## tetragonal Ir4Ti3 (No. 139)
PBEsol results
mean density of states in a window of roughly ±0.2 eV centred on EF: 0.944 states/eV per atom